Calculations on the v_Si defect in tetragonal Cu2BeSiS4 (I-42m) with r²SCAN with HSE06 band edges (remark: further charges may be stable) yield a transition level above valence band (-3/-4) of 2.45 eV and a transition level below conduction band (-3/-4) of 0.26 eV. With DD-RSH-CAM, we obtain for the v_O defect in α-zinc metaphosphate (8f (0.15, 0.49, 0.46)) (remark: further charges may be stable) a transition level above valence band (+2/0) of 5.27 eV, a transition level below conduction band (+2/0) of 4.50 eV, a transition level above valence band (0/-1) of 7.48 eV, a transition level below conduction band (0/-1) of 2.29 eV, a transition level above valence band (-1/-2) of 7.75 eV and a transition level below conduction band (-1/-2) of 2.03 eV. Calculations on the Ge_As defect in orthorhombic silicon diarsenide (Wyckoff position 4h (0.1, 0.61, 0.5)) with r²SCAN+rVV10 with HSE06 band edges yield a transition level above valence band (0/-1) of 0.51 eV and a transition level below conduction band (0/-1) of 0.99 eV. Calculations on the v_P defect in orthorhombic GaAl4P5 (Imm2) (Wyck. 2b, frac. coords. 0 0.5 0.75) with r²SCAN with HSE06 band edges (remark: further charges may be stable) yield a transition level above valence band (+3/+1) of 0.37 eV, a transition level below conduction band (+3/+1) of 1.90 eV, a transition level above valence band (+1/-1) of 1.63 eV and a transition level below conduction band (+1/-1) of 0.65 eV. Calculations on the v_Mg defect in tetragonal SrMgSbF (P4/nmm) with r²SCAN with HSE06 band edges (remark: further charges may be stable) yield a transition level above valence band (+2/0) of 0.16 eV, a transition level below conduction band (+2/0) of 1.53 eV, a transition level above valence band (0/-2) of 0.33 eV and a transition level below conduction band (0/-2) of 1.35 eV. With r²SCAN with HSE06 band edges, we obtain for N on O's site in HoAsO4 (I41/amd) (remark: 4f levels left out) a transition level above valence band (+3/+2) of 0.56 eV, a transition level below conduction band (+3/+2) of 5.51 eV, a transition level above valence band (+2/+1) of 0.91 eV, a transition level below conduction band (+2/+1) of 5.17 eV, a transition level above valence band (+1/0) of 1.52 eV and a transition level below conduction band (+1/0) of 4.55 eV. With r²SCAN+rVV10 with HSE06 band edges, we obtain for the Te_i defect in orthorhombic ZnBeTe2 (Pmn21) (remark: further charges may be stable) a transition level above valence band (+1/0) of 0.30 eV, a transition level below conduction band (+1/0) of 2.32 eV, a transition level above valence band (0/-2) of 2.28 eV and a transition level below conduction band (0/-2) of 0.34 eV. Calculations on the v_N defect in orthorhombic Ba4MgSi2N6 (Fddd) (Wyckoff position 32h (0.09, 0.37, 0.44)) with r²SCAN with HSE06 band edges (remark: further charges may be stable) yield a transition level above valence band (+3/+2) of 0.36 eV, a transition level below conduction band (+3/+2) of 2.19 eV, a transition level above valence band (+2/+1) of 0.93 eV and a transition level below conduction band (+2/+1) of 1.62 eV. Calculations on the v_Se defect in tetragonal CuAl3As2Se2 (P-4m2) with r²SCAN with HSE06 band edges yield a transition level above valence band (+2/0) of 0.49 eV and a transition level below conduction band (+2/0) of 1.54 eV. Calculations on interstitial H in Cd2AsCl2 (P21/c) with DD-RSH-CAM yield a transition level above valence band (+1/-1) of 1.23 eV and a transition level below conduction band (+1/-1) of 1.19 eV. Calculations on the v_O defect in triclinic Na2SiO2(OH)2·4H2O (P-1) with HSE06 (remark: further charges may be stable) yield a transition level above valence band (+2/0) of 2.27 eV and a transition level below conduction band (+2/0) of 4.14 eV. With HSE06, we obtain for the v_Mg defect in trigonal Mg2ZnP2 (P3m1) (Wyck. 1b, frac. coords. 1/3 2/3 0.36) (remark: further charges may be stable) a transition level above valence band (+2/-2) of 0.07 eV and a transition level below conduction band (+2/-2) of 1.58 eV. Calculations on the B_Ge defect in triclinic Ge3Si13 (P1) (site at 0 0 0, multiplicity 1, Wyckoff letter a) with HSE06 yield a transition level above valence band (0/-1) of 0.03 eV and a transition level below conduction band (0/-1) of 1.07 eV. With HSE06, we obtain for the O_Sb defect in hexagonal Sr3SbBO3 (P63/mmc) a transition level above valence band (+1/0) of 1.52 eV, a transition level below conduction band (+1/0) of 1.41 eV, a transition level above valence band (0/-1) of 2.27 eV and a transition level below conduction band (0/-1) of 0.65 eV. With HSE06, we obtain for Sr_Hf-C_O in m-hafnium dioxide a transition level above valence band (-1/-2) of 3.64 eV, a transition level below conduction band (-1/-2) of 2.05 eV, a transition level above valence band (-2/-3) of 3.98 eV, a transition level below conduction band (-2/-3) of 1.71 eV, a transition level above valence band (-3/-4) of 4.22 eV and a transition level below conduction band (-3/-4) of 1.47 eV. With DD-RSH-CAM, we obtain for Cl on O's site in PdSeO4 (C2/c) (site 8f at 0.02 0.23 0.08) a transition level above valence band (+1/0) of 1.07 eV, a transition level below conduction band (+1/0) of 4.52 eV, a transition level above valence band (0/-1) of 2.79 eV and a transition level below conduction band (0/-1) of 2.79 eV.